Task: estimate the PW91 result for ZrFe6Si6 [P6/mmm] (remark: not the ground state).
Answer: total magnetic moment 7.97 μB per formula unit

Q: What does r2SCAN+D4 give for La2PI2 [P-3m1]?
A: The magnetic moment is 0.00 μB per formula unit.

Task: estimate the r2SCAN result for Zr15Ni16Sn14Sb2 [I-42m] (remark: the magnetic order is undecided).
Answer: net moment m per formula unit 0.54 μB

Q: What does r2SCAN give for Mn2AlB [P63/mmc]?
A: The total spin moment is 0.00 μB per formula unit.

Q: What does r2SCAN+U give for AlCrO3 [C2/m]?
A: The net moment is 0.00 μB/formula unit.

Task: estimate the optPBE-vdW result for L21 MnFe2Si (remark: other calculations of this phase find no net moment).
Answer: net moment per formula unit 3.00 μB

Task: estimate the PBEsol+SOC result for tetragonal cerium orthoniobate.
Answer: total moment μ_tot 0.92 μB per formula unit

Q: What does r2SCAN+rVV10 give for cadmium germanium diarsenide [Pna21]?
A: The net moment m per formula unit is 0.00 μB.